{"compound": "KLiNb2O6", "space_group": "No. 146", "method": "DFT-PBEsol", "remark": "doubtful: the cell and its end members may not have kept one structure", "energy of mixing from LiNbO3 and KNbO3 in the R3c structure [meV/atom]": 50.85}